Computed values

r2SCAN meta-GGA gives tantalum diarsenide (I4/mmm) a bulk modulus of 153 GPa.